First-principles data

Task: estimate the BLYP result for In2MgGeN4 (space group I-4) (remark: doubtful: it includes the strain energy of another functional's geometry).
Answer: ΔH_f -0.15 eV/atom

Q: What does r2SCAN give for K4OCl2 (space group I4/mmm)?
A: The ΔH_f is -1.75 eV/atom.